r²SCAN gives Hf₄In₅Al₂ in No. 10 an average atomic basin volume of hafnium from Bader analysis of 17.8 Å^3, an average atomic basin volume of indium from Bader analysis of 24.2 Å^3 and an average atomic basin volume of aluminum from Bader analysis of 17.9 Å^3.

r2SCAN with HSE06 band edges predicts that interstitial hydrogen (Hᵢ) in α-Zn₂V₂O₇ has a (+/0) charge transition level above the VBM of 2.73 eV and a (+/0) charge transition level below the CBM of 1.30 eV.

r2SCAN + SOC gives p-type conduction in glaserite-type K₃HoV₂O₈ a thermoelectric power (TEP) at 300 K with doping of 1e+18 per cubic centimetre of 763 μV K⁻¹, a thermoelectric power (TEP) at 300 K with doping of 1e+19 per cubic centimetre of 565 μV K⁻¹, a thermoelectric power (TEP) at 300 K with doping of 1e+20 per cubic centimetre of 367 μV K⁻¹ and a thermoelectric power (TEP) at 300 K with doping of 1e+21 per cubic centimetre of 173 μV K⁻¹.

r2SCAN+rVV10 gives C3H6O2 in Pnma a hole eff. mass (c direction) of 2.1 m_0, a m*h,a of 15 m_0 and a hole effective mass along [010] of 25 m_0.

r²SCAN predicts that Co₅Al₆ in No. 71 has a bulk modulus of 152 GPa.

r²SCAN gives Y₂Cu₄InGa₃ in No. 115 a wavelength at the reflectance minimum of 400 nm and a dip reflectance of 39 %.

r²SCAN predicts that Sr₄GaGe₃ in No. 25 has a shear elastic modulus of 30.7 GPa, a Young modulus of 73.5 GPa, a Poisson coefficient of 0.20, a crystallographic density Dx of 4.51 g/cm^3, a bulk modulus of 40.4 GPa and a universal anisotropic index of 0.14.

the RPA on a reaction (on r2SCAN's orbitals, with some energies from r2SCAN) predicts that Ti₃S₄ in No. 12 (remark: from its rivals) has an average discharge voltage to a 0.05 V cutoff vs. Li metal (RPA) of 0.92 V.

r²SCAN predicts that a dilute solid solution of tin in Mn₃Al₁₀ in No. 194 (remark: it replaces Al; with a chemical potential of -0.1 eV for the replaced atom) has a solution energy relative to the elemental solute of 0.79 eV.

r²SCAN predicts that Zr₆RhAl₂ in No. 189 has an ε′(633 nm) of 2.9 and an Im(ε) at 633 nm of 23.

LDA predicts that Hf₅S₃Se₅Te₂ in No. 156 (remark: doubtful: it includes the strain energy of another functional's geometry) has a formation enthalpy of -1.31 eV/atom.

SevenNet-0 (machine-learned potential) gives Mg₂Zn₃Se₃Te₂ in No. 160 a volume per atom of 27.4 Å³/atom.

r²SCAN gives MgAl₁₁ in No. 191 a ρλ along the worst axis of 7.06 ×10⁻¹⁶ Ω m².

SevenNet-0 (machine-learned potential) gives CaPdAlSi₂ in No. 119 a lowest optical-branch frequency at the BZ center (negative for an imaginary mode) of -65.84 cm-1.

r2SCAN+U gives Sr₂CoSi₂O₇ in No. 113 a closest Si–O contact distance of 1.60 Å, a closest Co–O contact distance of 1.96 Å and a closest Sr–O contact distance of 2.55 Å.

r2SCAN+rVV10 predicts that Tl₂Pb₃UTe₆ in No. 12 has a ΔE_hull of 17 meV/atom, a cohesive energy of the solid of 3.50 eV/atom, a crystallographic density Dx of 8.04 g/cm^3 and a heat of formation with spin-orbit effects included of -0.514 eV/atom.